{"formula": "AgCuO", "sg": "Cmme", "xc": "PBE+U", "remark": "doubtful: it relaxed to a cell whose proportions differ from the given one's by over 8%", "unit cell volume (12 atoms) [Å³]": 191.0}